Computed values

Q: What does HSE give for LaSc2NC2 in P-3m1?
A: The min. optical phonon freq. at Γ (imag. as negative) is 115.1 cm⁻¹.

Q: What does r2SCAN + SOC give for conduction-band electrons in Zn4OF6 in P42/nmc?
A: The 300 K Seebeck coefficient when doped to 1e+18 carriers per cubic centimeter is -376 uV/K, the 300 K Seebeck coefficient when doped to 1e+19 carriers per cubic centimeter is -188 uV/K and the 300 K Seebeck coefficient when doped to 1e+20 carriers per cubic centimeter is -56 uV/K.